[DFT-r2SCAN] SmCr2Si2 (I4/mmm): worst-axis resistivity scaling figure of merit ρ0 × λ = 26.4 ×10⁻¹⁶ Ω m²